{"formula": "SrS₂", "sg": "I4/mcm, no. 140", "case": "temperature: 300, carriers: holes, doping: 19", "xc": "strained cells' stresses (r2SCAN+rVV10)", "input longitudinal modulus for the AMSET calculation [GPa]": 100}